Task: estimate the vdW-DF2 result for Mg6S5Se (No. 12).
Answer: cell volume V 457.8 Å³ and number of atoms in the cell 24

Q: What does r2SCAN+U+rVV10 give for β-V2O5?
A: The cell volume V is 156.0 Å³ and the number of atoms in the cell is 14.

Q: What does DFT-PBE give for CrMgAs (No. 62)?
A: The cell volume V is 207.0 Å³ and the number of atoms in the cell is 12.

Task: estimate the DFT-PBEsol result for CuPtMg2 (No. 123).
Answer: cell volume V 60.98 Å³, number of formula units Z 1 and volume per atom 15.24 Å³